At the DFT-r2SCAN level, Sn(SO$_{3}$)(SO$_{4}$) (space group P3) shows a unit cell volume (10 atoms) of 142.7 Å³.

According to DFT-r2SCAN, BaLaPd$_{2}$P$_{2}$ (space group C2/m) has a unit cell volume (Z = 2) of 272.7 Å³.

At the r²SCAN+rVV10 level, Li$_{6}$HgBi (space group R-3m) shows a unit cell volume (hexagonal axes) of 427.4 Å³, a number of atoms in the cell of 24 and a volume per atom of 17.81 Å³.

According to DFT-r2SCAN, tetragonal NdFe2Ge2 (space group I4/mmm) has a unit cell volume of 175.6 Å³ and a number of atoms in the cell of 10.

According to DFT-r2SCAN, Sr3CaPd4P4 (space group Pmm2) has a unit cell volume of 258.3 Å³ and a number of formula units Z of 1.

At the DFT-r2SCAN level, Pt2NiSi4 (space group R-3m) shows a unit cell volume (hexagonal axes, 21 atoms) of 312.9 Å³ and a volume per atom of 14.90 Å³.

According to WC, W$_{5}$Mo$_{4}$ (space group I4/mmm) has a unit cell volume of 282.8 Å³ and a number of atoms in the cell of 18.

According to PET-OMat-S (machine-learned potential), MgCd$_{2}$CuO$_{4}$ (space group R3m) has a unit cell volume (hexagonal axes) of 345.3 Å³ and a number of formula units Z of 3.

At the rev-vdW-DF2 level, ordered GeS$_{0.5}$Se$_{0.5}$ (space group Pmc2$_{1}$) shows a unit cell volume of 356.0 Å³, a number of atoms in the cell of 16 and a volume per atom of 22.25 Å³.

At the DFT-r2SCAN level, La$_{2}$ZnSi (space group Pmc2$_{1}$) shows a unit cell volume (8 atoms) of 213.3 Å³.

At the DFT-PBEsol level, V$_{3}$Si$_{2}$ (space group P4/mbm) shows a unit cell volume of 128.1 Å³, a number of formula units Z of 2 and a volume per atom of 12.81 Å³.

At the DFT-r2SCAN level, Ba$_{3}$In$_{2}$As$_{2}$P$_{2}$ (space group Cm) shows a unit cell volume (18 atoms) of 558.3 Å³.

According to r²SCAN+rVV10, TaNb2WTe8 (space group Imm2) has a unit cell volume (Z = 2) of 637.4 Å³.

According to r²SCAN+D3(BJ), B$_{3}$AlP$_{4}$ (space group Cm) has a unit cell volume of 217.6 Å³, a number of atoms in the cell of 16 and a volume per atom of 13.60 Å³.

According to DFT-r2SCAN, Pt$_{9}$ZnAl$_{2}$ (space group P4/mmm) has a unit cell volume (12 atoms) of 176.9 Å³ and a volume per atom of 14.74 Å³.

At the AM05 level, Ca$_{2}$Ni$_{3}$Au (space group R-3m) shows a unit cell volume (hexagonal axes, Z = 3) of 291.3 Å³.

At the DFT (LDA) level, BiInO$_{2}$Te (space group I4mm) shows a unit cell volume of 183.0 Å³ and a number of formula units Z of 2.

According to DFT-r2SCAN, TiSi$_{2}$O$_{6}$ (space group C2) has a unit cell volume of 256.5 Å³, a number of atoms in the cell of 18 and a volume per atom of 14.25 Å³.

According to DFT-r2SCAN, HfTa (space group Cmmm) has a unit cell volume (Z = 2) of 79.20 Å³.

According to PET-OMAD-S (machine-learned potential), Y$_{2}$Pd$_{2}$Au (space group P4/mbm) has a unit cell volume (10 atoms) of 203.4 Å³.

At the DFT-PBEsol level, Cd$_{4}$HgS$_{2}$Se$_{3}$ (space group Cm) shows a unit cell volume of 539.5 Å³ and a number of formula units Z of 2.

At the r²SCAN+rVV10 level, Sr2As (space group R-3m) shows a unit cell volume (hexagonal axes) of 383.7 Å³ and a number of atoms in the cell of 9.

According to r²SCAN+rVV10, BaSnBi$_{2}$ (space group Cmcm) has a unit cell volume of 552.2 Å³, a number of atoms in the cell of 16 and a volume per atom of 34.51 Å³.

At the DFT-r2SCAN level, BaMg$_{2}$N$_{2}$ (space group P-3m1) shows a unit cell volume of 78.29 Å³, a number of atoms in the cell of 5 and a volume per atom of 15.66 Å³.